r²SCAN run on ScGd2O4Cl [I4mm, No. 107] finished: mass per unit volume = 5.71 g/cm3, decomposition energy (negative if stable) = 121 meV atom⁻¹, E_coh = 6.61 eV atom⁻¹